Computed values

Within DFT (r2SCAN), SrAlSbO4 [P21/c] is found to have a cell volume V of 396.5 Å³ and a number of atoms in the cell of 28.
Within r²SCAN+rVV10, Na2SiO3 [Cc] is found to have a unit cell volume (Z = 4) of 293.3 Å³.